Computed values

Q: What does r²SCAN+rVV10 give for orthorhombic Dy₂Se₂S [Pnma, #62]?
A: The V/N is 23.4 A^3/atom.

Q: What does r2SCAN give for Ti6SiAs [Pm-3]?
A: The E_form is -0.52 eV atom⁻¹.